Calculated properties

Ba3ZrTi2O9 (barium zirconium titanium oxide) (space group #35) by rigid-ion Morse (force field) (remark: doubtful) => cell volume 404.0 Å³, number of atoms in the cell 30
TiGe (titanium germanide) (space group #216) by PBEsol => cell volume (8 atoms) 191.1 Å³